1. monoclinic Sr₂CuF₈ (space group C2/m, monoclinic): DFT (PBEsol) volume of the unit cell (Z = 2) 324.4 Å³
2. triclinic Zr₈Mo₄SbO₂₀(PO₄)₇ (space group P1, triclinic): HSE06 hybrid DFT volume of the unit cell (Z = 1) 1096 Å³, volume per atom 16.12 Å³
3. orthorhombic SrIr₂Ge₂ (space group Fmmm, orthorhombic): MS-PBEl volume of the unit cell (Z = 4) 382.2 Å³, volume per atom 19.11 Å³
4. triclinic MgLi₂SiS₄ (space group P1, triclinic): PET-MAD-S 1.6 (machine-learned potential) volume of the unit cell 334.1 Å³, number of atoms in the cell 16
5. hexagonal AlB₂N₃ (space group P6̄m2, hexagonal): PBE+D3(BJ) volume of the unit cell (Z = 2) 128.2 Å³
6. Sn3Se4Te2 (space group P-6m2): rev-vdW-DF2 volume of the unit cell (9 atoms) 259.7 Å³
7. Ga3Al2As5 (space group C2/m): r2SCAN meta-GGA volume of the unit cell 374.1 Å³, number of atoms in the cell 20
8. orthorhombic magnesium ditelluride (space group Pnnm, orthorhombic): DFT (PBEsol) volume of the unit cell 177.7 Å³, number of formula units Z 2
9. CdMnTe2 (space group Pmmm): DFT (PBEsol) volume of the unit cell 99.74 Å³, number of atoms in the cell 4
10. monoclinic AuSb (space group P2₁/m, monoclinic): DFT (PBEsol) volume of the unit cell 87.39 Å³, number of formula units Z 2
11. tetragonal Sn₄GeSe₅ (space group I4, tetragonal): MACE-MPA-0 (machine-learned potential) volume of the unit cell 537.2 Å³, number of formula units Z 2, volume per atom 26.86 Å³
12. cubic Ba₃Y (space group Fm3̄m, cubic): r2SCAN meta-GGA volume of the unit cell (Z = 4) 841.1 Å³